Simulation summary

Formula & Symmetry & Theory & B$_0$ [GPa] \\
\hline
NiAs-type SnCu & P63/mmc & PET-MAD-S 1.6 (machine-learned potential) & 76 \\
Al$_3$OsReSi & P4/mmm & r2SCAN meta-GGA & 214 \\
Ge$_2$MoSi$_2$W & I4$_1$md & PET-OMat-S (machine-learned potential) & 180 \\
MgPb$_3$S$_4$ & Pm$\bar{3}$m & MACE-MPA-0 (machine-learned potential) & 53 \\